- TiW2Ru5B2 (P4/mbm): r2SCAN meta-GGA intraband plasma frequency 3.02 eV, root-mean-square Fermi velocity 3.67 ×10⁵ m/s, product of resistivity and mean free path 23.4 ×10⁻¹⁶ Ω m², smallest principal plasma frequency 1.41 eV, Drude plasma energy (maximum over directions) 4.84 eV, ρλ along the most favorable axis 10.0 ×10⁻¹⁶ Ω m²